Calculated properties

compound & space group & theory & cell volume V (Z = 2) [Å³] \\
\hline
tetragonal ZnVGe & P4/nmm, no. 129 & BLYP & 96.72 \\